Ca3MgO in Pm-3m by DFT (r2SCAN) => reflectivity (450 nm) 50 %, reflectivity (550 nm) 38 %, reflectivity (633 nm) 38 %, reflectivity (650 nm) 37 %
ordered In0.5Ga2.5As2 in R3m by r²SCAN+rVV10 => reflectivity (450 nm) 42 %, reflectivity (550 nm) 36 %, reflectivity (633 nm) 33 %, reflectivity (650 nm) 33 %
Sr2AuN in Cmcm by DFT (r2SCAN) => reflectivity (450 nm) 32 %, reflectivity (550 nm) 39 %, reflectivity (633 nm) 45 %, reflectivity (650 nm) 43 %
Ba2Pt6GeSb in R-3m by DFT (r2SCAN) => reflectivity (450 nm) 49 %, reflectivity (550 nm) 47 %, reflectivity (633 nm) 47 %, reflectivity (650 nm) 47 %
Mg2Co3Cu in R-3m by DFT (r2SCAN) => reflectivity (450 nm) 56 %, reflectivity (550 nm) 58 %, reflectivity (633 nm) 63 %, reflectivity (650 nm) 64 %
PbLaPaO2 in I4mm by DFT (r2SCAN) => reflectivity (450 nm) 40 %, reflectivity (550 nm) 39 %, reflectivity (633 nm) 37 %, reflectivity (650 nm) 37 %
Ba2PdBi6 in P-3m1 by r²SCAN+rVV10 => reflectivity (450 nm) 57 %, reflectivity (550 nm) 64 %, reflectivity (633 nm) 66 %, reflectivity (650 nm) 66 %
BaAgAl in P21/c by DFT (r2SCAN) => reflectivity (450 nm) 44 %, reflectivity (550 nm) 55 %, reflectivity (633 nm) 55 %, reflectivity (650 nm) 55 %